Simulation summary

cubic InAs(110) grown on chalcopyrite CuAlTe2(110) / r²SCAN+rVV10 (remark: this method missed its lab check) / conduction band offset ΔEc (positive if lower in CuAlTe2): -1.81 eV